Computed values

When monoclinic Na3Li2PuO6 in C2/m is calculated with r2SCAN, the atomic volume is 11 A^3/atom.